1. amorphous Si64N31H5 at 2.608 g/cm³: r2SCAN+rVV10 (remark: a learned potential made the glass) pressure 0.7 GPa
2. amorphous N36B35Si29 at 2.561 g/cm³: r2SCAN+rVV10 (remark: a learned potential made the glass) pressure 4.3 GPa